{"formula": "ZnIr2Y2", "sg": "Immm, no. 71", "xc": "DFT-PBEsol", "cell volume V [Å³]": 194.6, "number of formula units Z": 2}
{"formula": "Ga2Mg6Ca3Sr", "sg": "R3m, no. 160", "xc": "DFT-PBEsol", "cell volume V (hexagonal axes) [Å³]": 930.1, "number of atoms in the cell": 36}
{"formula": "RuTaCN", "sg": "P4/mmm, no. 123", "xc": "DFT-r2SCAN", "unit cell volume (Z = 1) [Å³]": 41.83}
{"formula": "Al2Ni", "sg": "I4/mcm, no. 140", "xc": "HISS", "unit-cell volume [Å³]": 163.3, "number of atoms in the cell": 12}
{"formula": "Pt3ScLu2Li3Ge3", "sg": "Imm2, no. 44", "xc": "DFT-r2SCAN", "unit cell volume [Å³]": 385.6, "number of atoms in the cell": 24, "volume per atom [Å³]": 16.07}
{"formula": "MgY2Se4", "sg": "Fd-3m, no. 227", "xc": "DFT-PBE", "unit cell volume (Z = 8) [Å³]": 1595, "volume per atom [Å³]": 28.48}
{"formula": "Nb2Sn2O7", "sg": "C2/m, no. 12", "xc": "DFT (LDA)", "volume of the conventional unit cell (22 atoms) [Å³]": 291.6, "volume per atom [Å³]": 13.25}
{"formula": "Ti4W", "sg": "I4/m", "xc": "HSEsol", "unit cell volume (Z = 2) [Å³]": 165.5}
{"formula": "PbSi3C2Ge2", "sg": "P3m1, no. 156", "xc": "GFN1-xTB (tight binding)", "cell volume V (Z = 1) [Å³]": 138.4}
{"formula": "Hg3SnSe2Te2", "sg": "Cmm2, no. 35", "xc": "DFT-PBEsol", "cell volume V (16 atoms) [Å³]": 487.9}
{"formula": "InNi4Tb7Si12", "sg": "P4/m, no. 83", "xc": "DFT-PBE", "volume of the unit cell (Z = 1) [Å³]": 423.1, "volume per atom [Å³]": 17.63}
{"formula": "C54 TiGe2", "xc": "HISS+SOC", "unit-cell volume (Z = 8) [Å³]": 370.6}
{"formula": "CrYO3", "sg": "R-3c, no. 167", "xc": "DFT (LDA)", "remark": "not the ground state", "unit cell volume (hexagonal axes, 30 atoms) [Å³]": 312.2}
{"formula": "Sn2GePb5", "sg": "Pm, no. 6", "xc": "PET-OMat-S (machine-learned potential)", "cell volume (Z = 1) [Å³]": 313.6}
{"formula": "Nb2In", "sg": "I4/mmm", "xc": "DFT-PBEsol", "unit cell volume [Å³]": 113.1, "number of formula units Z": 2, "volume per atom [Å³]": 18.85}
{"formula": "AlPtFeMn", "sg": "F-43m, no. 216", "xc": "DFT-HSE06", "remark": "doubtful: the run may have ended in a false, metastable or unconverged electronic or spin state", "unit cell volume [Å³]": 228.1, "number of formula units Z": 4}
{"formula": "Na3UTi2S6", "sg": "C2/m", "xc": "DFT-r2SCAN", "cell volume V (Z = 2) [Å³]": 482.2}
{"formula": "Ti2HfBa3O9", "sg": "Pmm2, no. 25", "xc": "DFT-r2SCAN", "unit cell volume [Å³]": 202.6, "number of atoms in the cell": 15}
{"formula": "PrSbTe", "sg": "Pnma, no. 62", "xc": "DFT-PBE", "volume of the unit cell (12 atoms) [Å³]": 372.1}
{"formula": "4H-Ag", "sg": "P63/mmc", "xc": "DFT (LDA)", "volume of the unit cell [Å³]": 64.15, "number of atoms in the cell": 4}
{"formula": "hexagonal NbB2", "xc": "DFT-HSE06", "volume of the unit cell (Z = 1) [Å³]": 27.32}
{"formula": "LiBaScAs2", "sg": "I-4m2", "xc": "MACE-MPA-0 (machine-learned potential)", "cell volume (10 atoms) [Å³]": 251.9}
{"formula": "antiperovskite Sr3NSb", "xc": "DFT-PBEsol", "unit cell volume [Å³]": 136.0, "number of atoms in the cell": 5, "volume per atom [Å³]": 27.19}
{"formula": "InZrPd2", "sg": "Fm-3m, no. 225", "xc": "revTPSS", "cell volume (Z = 4) [Å³]": 279.4, "volume per atom [Å³]": 17.46}